First-principles data

DFT-r2SCAN predicts that tetragonal MoZn2Al in P4/mmm has a real permittivity ε′ at 633 nm of 4.3 and a dielectric loss factor ε″ at 633 nm wavelength of 12.

DFT-r2SCAN gives rhombohedral Zr2BSe in R-3m a ħω_p of 4.43 eV, a root-mean-square Fermi velocity of 6.44 ×10⁵ m/s, a ρ·λ of 16.1 ×10⁻¹⁶ Ω m², a plasma frequency along the direction where it is lowest of 1.81 eV, a Drude plasma energy (maximum over directions) of 5.28 eV and a resistivity × MFP along the best axis of 11.4 ×10⁻¹⁶ Ω m².

DFT-HSE06 gives spinel AgInCr4S8 a theoretical lowest direct bandgap of 1.36 eV.

SevenNet-l3i5 (machine-learned potential) gives ZrPtZnIn in F-43m (remark: without LO-TO splitting) a highest Γ-point phonon frequency of 139 cm-1.

PBEsol, with HSE06's band energies gives orthorhombic CdAs2 in Pna21 (carriers: holes) a p-type weighted mobility μ_p(m_d*/m_0)^(3/2) of 190 cm²/Vs, a hole momentum relaxation time of 21 fs, a thermopower magnitude at a hole density of 10¹⁸ cm⁻³ from the same model of 540 μV/K and a hole density-of-states effective mass (HSE06 bands) of 2.41 m_0.

r2SCAN with HSE06 band edges predicts that a chlorine substitutional on oxygen in triclinic Bi7Ta3O18 in P1 (1a site (0.12, 0.51, 0.43), most favorable growth conditions for the defect) has a formation energy for E_F in the middle of the band gap of 1.82 eV.

PBEsol0 gives Ti2Sn2Te3SSe4 in P1 a theoretical energy gap of 1.56 eV.

r2SCAN+rVV10 gives amorphous Ga15Sb13Te72 (remark: a learned potential made the glass; this method failed its lab check; its conductivities tend to be low) a k_AF (T = 100 K) of 0.133 W/(m K), a k_AF (T = 150 K) of 0.138 W/(m K), a k_AF (T = 200 K) of 0.140 W/(m K), a k_AF (T = 250 K) of 0.141 W/(m K), a k_AF (T = 400 K) of 0.142 W/(m K) and a k_AF (T = 500 K) of 0.142 W/(m K).

DFT-r2SCAN predicts that orthorhombic Sc3Mn2RhSi3 in Amm2 has a volume per atom of 16.3 A^3/atom.

PET-OMAD-S (machine-learned potential) predicts that BaAg2Ga in R-3m has a volume per atom of 25.5 A^3/atom.

r2SCAN+U predicts that double perovskite La2CoFeO6 in R-3 (absolute temperature 600 K) has an upper cut-off frequency enclosing 50% of the integrated spectral thermal conductivity κ(ω) for 100 nm grains of 104 cm-1 and an upper cut-off frequency enclosing 90% of the integrated spectral thermal conductivity κ(ω) for 100 nm grains of 376 cm-1.

DFT-r2SCAN predicts that ZrTaC2 in R-3m has a √⟨v_F²⟩ of 8.10 10⁵ m/s, a plasma frequency along the a axis of 6.06 eV, a plasma frequency along the b axis of 6.06 eV and a plasma frequency ω_p along c of 6.60 eV.

r2SCAN with HSE06 band edges gives a nitrogen substitutional on sulfur in cubic Cd3BeS4 in P-43m (remark: further charges may be stable) an unpaired-spin count for q = +3 of 2, an unpaired-spin count for q = +2 of 1, an unpaired-spin count for q = 0 of 1 and an unpaired-spin count for q = -1 of 0.00.

DFT-r2SCAN predicts that spinel MgRh2O4 in Fd-3m has a band gap pressure coefficient of 8.4 meV/GPa, a theoretical volume deformation potential of the band gap a_V of -1.59 eV, a theoretical dE_g^dir/d ln V of -1.59 eV and a K of 188 GPa.

DFT-r2SCAN predicts that CuSeO3 in Pbca has a K_0 of 63 GPa.

r2SCAN+rVV10 gives trigonal CaZn2P2 in P-3m1 a highest hole effective mass in any crystal direction of 0.67 m_0, an energy separation to the next band at the valence band maximum of 0.00 eV, a smallest energy separation to the next band among states near the valence band maximum of 0.00 eV and an abs(E_v↑ − E_v↓) of 0.00 eV.